Simulation summary

- tetragonal Al2Cu5Ni (P4/mmm): r²SCAN energy above the ground-state hull 41 meV/atom, cohesive energy 4.14 eV/atom, N(EF) 0.37 per eV per atom, bare electronic specific heat coefficient γ 7.04 mJ/(mol K²), density 7.54 g/cm^3